According to r2SCAN, Li4Pd3H3 (P4/mmm) has a volume of the unit cell (Z = 2) of 209.0 Å³ and a volume per atom of 10.45 Å³.
According to r2SCAN+rVV10, HgCd2TeSe2 (Cmc2_1) has a volume of the unit cell of 731.3 Å³ and a number of formula units Z of 4.
According to LDA, GeC (P63/mmc) has a volume of the unit cell (Z = 2) of 62.52 Å³.
According to r2SCAN+rVV10, Ba8IrAg2 (C2/m) has a volume of the unit cell of 1096 Å³ and a number of atoms in the cell of 22.
According to r2SCAN, Na2BeF4 (P21/c) has a volume of the unit cell of 338.2 Å³, a number of formula units Z of 4 and a volume per atom of 12.08 Å³.
At the PBE+U level, ErGdNiSb2 (P6_3mc) shows a volume of the unit cell (10 atoms) of 243.4 Å³.
According to rigid-ion Morse (force field), ilmenite magnesium metastannate has a volume of the unit cell (hexagonal axes) of 343.6 Å³ and a number of atoms in the cell of 30.
According to r2SCANh, double perovskite Ba2MgWO6 (Fm-3m) has a volume of the unit cell of 530.4 Å³, a number of formula units Z of 4 and a volume per atom of 13.26 Å³.
At the PBEsol level, TlBiO3 (Pbcm) shows a volume of the unit cell of 345.0 Å³, a number of atoms in the cell of 20 and a volume per atom of 17.25 Å³.
At the r2SCAN level, LaAl4 (I4/mmm) shows a volume of the unit cell of 212.2 Å³ and a number of formula units Z of 2.
According to r2SCAN, Pd2CuAl4 (P4/mmm) has a volume of the unit cell of 105.8 Å³ and a number of atoms in the cell of 7.
According to r2SCAN, Ni3As2Se2 (C2/m) has a volume of the unit cell (14 atoms) of 221.9 Å³.
At the r2SCAN+SOC level, Y3Ag4Al2 (C2/m) shows a volume of the unit cell of 391.6 Å³ and a number of formula units Z of 2.
At the PBEsol level, AlGa2B2P5 (Imm2) shows a volume of the unit cell of 326.5 Å³ and a number of atoms in the cell of 20.
At the PBEsol level, PdNi (R-3m) shows a volume of the unit cell (hexagonal axes, Z = 3) of 76.43 Å³.
According to PBEsol, Hf2NbO6 (P-3m1) has a volume of the unit cell (9 atoms) of 94.55 Å³.
According to r2SCAN, CaAg2Si2 (Fmmm) has a volume of the unit cell of 381.0 Å³ and a number of formula units Z of 4.
At the r2SCAN level, Pd3Pt2NiGe3 (Pm) shows a volume of the unit cell of 132.2 Å³ and a number of formula units Z of 1.
At the r2SCAN+rVV10 level, InSnBi (I41md) shows a volume of the unit cell (Z = 4) of 446.3 Å³.
At the PBE level, PtNi3Si4 (Pmc2_1) shows a volume of the unit cell of 208.7 Å³ and a number of formula units Z of 2.
At the PBE level, La3FeAl2O9 (P4/mmm) shows a volume of the unit cell of 167.8 Å³ and a number of atoms in the cell of 15.
According to WC, NiAs-type platinum monobismuthide (P6_3/mmc) has a volume of the unit cell of 90.82 Å³ and a number of atoms in the cell of 4.
According to PBEsol, Ag2HgSiSTe3 (Cm) has a volume of the unit cell (16 atoms) of 450.2 Å³.
According to rMS-RPBEl, CaCdH2O2F2 (Pm) has a volume of the unit cell (Z = 1) of 101.4 Å³.
According to PBEsol, CuPN2 (I-42d) has a volume of the unit cell (Z = 4) of 151.4 Å³ and a volume per atom of 9.464 Å³.
At the PBEsol level, manganese selenide (MnSe) (R-3m) shows a volume of the unit cell (hexagonal axes, 6 atoms) of 111.3 Å³ and a volume per atom of 18.56 Å³.
At the r2SCAN level, Pb3TiO5 (Pnma) shows a volume of the unit cell (Z = 4) of 639.4 Å³ and a volume per atom of 17.76 Å³.
According to PBEsol, MgZn3Te4 (P-43m) has a volume of the unit cell (8 atoms) of 234.1 Å³.
At the PET-OMAD-S (machine-learned potential) level, Al3PAs2 (I-4m2) shows a volume of the unit cell (Z = 2) of 264.4 Å³ and a volume per atom of 22.04 Å³.
At the rigid-ion Morse (force field) level, TiO2 (P3121) shows a volume of the unit cell of 172.7 Å³, a number of formula units Z of 3 and a volume per atom of 19.19 Å³.
According to r2SCAN, Mg3MnTe4 (P-3m1) has a volume of the unit cell (Z = 1) of 208.2 Å³ and a volume per atom of 26.02 Å³.
At the r2SCAN+D4 level, Cr3Si-type trimolybdenum silicide shows a volume of the unit cell (Z = 2) of 115.8 Å³.